According to r²SCAN+rVV10, the In2Se3-oct/ZrSe₃ vdW heterojunction (remark: unreliable, as it has next to no gap) has a binding energy of 14.56 meV/Å², a spacing of 3.503 Å and an interface dipole of 0.313 eV.

At the r²SCAN+rVV10 level, ZrSe2 on MoTe2 shows a binding energy of 15.9 meV/Å², a spacing of 3.61 Å and an interface dipole of 0.202 eV.

At the r²SCAN+rVV10 level, the HfS₂/MoO₃ vdW heterojunction (remark: unreliable, as it has next to no gap) shows a binding energy of 9.09 meV/Å² and an interface dipole of -0.166 eV.

At the r²SCAN+rVV10 level, the MoTeS/Mo₀.₅W₀.₅S₂ vdW heterojunction shows a binding energy of 17.9 meV/Å², a spacing of 3.36 Å and an interface dipole of 0.0631 eV.

According to r²SCAN+rVV10, the BiTeCl/MoSi₂N₄ vdW heterojunction has a binding energy of 13.6 meV/Å², a spacing of 3.23 Å and an interface dipole of 0.0304 eV.

According to r²SCAN+rVV10, the MoTeSe/Mo₀.₂₅W₀.₇₅Se₂ vdW heterojunction has a binding energy of 17.53 meV/Å², a spacing of 3.519 Å and an interface dipole of 0.06 eV.

At the r²SCAN+rVV10 level, the Bi₂Te₂Se/HfNI vdW heterojunction (remark: unreliable, as it has next to no gap) shows a binding energy of 14.25 meV/Å² and a spacing of 3.752 Å.

At the r²SCAN+rVV10 level, the SrFI/CdPSe₃ vdW heterojunction shows a binding energy of 10.0 meV/Å², a spacing of 3.75 Å and an interface dipole of -0.0266 eV.

At the r²SCAN+rVV10 level, CdPSe3 on SnSe2 shows a binding energy of 12.3 meV/Å², a spacing of 3.55 Å and an interface dipole of -0.0411 eV.

At the r²SCAN+rVV10 level, the SnS₂/GaGeTe vdW heterojunction (remark: unreliable, as it has next to no gap) shows a binding energy of 12.5 meV/Å², a spacing of 3.65 Å and an interface dipole of 0.0532 eV.

At the r²SCAN+rVV10 level, the CaI₂/PdS₂ vdW heterojunction shows a binding energy of 10.4 meV/Å², a spacing of 3.51 Å and an interface dipole of -0.0826 eV.

According to r²SCAN+rVV10, the SbI₃/In2Se3-tet vdW heterojunction has a binding energy of 10.47 meV/Å², a spacing of 3.641 Å and an interface dipole of -0.016 eV.